Calculated properties

| Compound | Symmetry | Theory | Result |
|---|---|---|---|
| half-Heusler ZrNiSn | F-43m | PBE | unit cell volume 232.8 Å³; number of formula units Z 4 |
| Ni₂Rh₂Pd | Immm | r²SCAN | unit cell volume (Z = 2) 129.5 Å³; volume per atom 12.95 Å³ |
| PdPtCuZn | I4/mmm | r²SCAN+rVV10 | unit cell volume 214.9 Å³; number of atoms in the cell 16 |
| InGaS₃ | P6₁ | r²SCAN+rVV10 | unit cell volume 699.9 Å³; number of formula units Z 6; volume per atom 23.33 Å³ |
| Gd₄CBi₂ | I4/mmm | r²SCAN | unit cell volume (14 atoms) 384.7 Å³; volume per atom 27.48 Å³ |
| Bi₂Te | P-3m1 | PET-OMat-S (machine-learned potential) | unit cell volume (Z = 3) 326.7 Å³ |
| Ag₂AuIn | P4/mmm | optPBE-vdW | unit cell volume (Z = 1) 77.13 Å³ |
| Ag3Pt4Zn | I4/mmm | PET-OMAD-S (machine-learned potential) | unit cell volume 244.0 Å³; number of atoms in the cell 16 |
| Nb₄Al₃ | P6/mmm | mBEEF | unit cell volume (Z = 1) 115.2 Å³ |
| Fe3Co2Ni | P4/mmm | PBEsol | unit cell volume (6 atoms) 65.91 Å³ |
| BeMnF₆ | C2 | r²SCAN | unit cell volume 392.6 Å³; number of formula units Z 4 |
| GaPt3Ag12 | Im-3m | PBEsol | unit cell volume 516.3 Å³; number of formula units Z 2 |
| Mg₄GeSe₃S₂ | Cm | HISS | unit cell volume (Z = 2) 394.1 Å³ |
| MgHfPd2 | Fm-3m | r²SCAN | unit cell volume 271.7 Å³; number of atoms in the cell 16; volume per atom 16.98 Å³ |
| α-Ga2O3 | R-3c | MACE-MPA-0 (machine-learned potential) | unit cell volume (hexagonal axes) 298.8 Å³; number of atoms in the cell 30 |
| CeZrTaN₃ | P2₁/m | r²SCAN | unit cell volume 153.2 Å³; number of atoms in the cell 12 |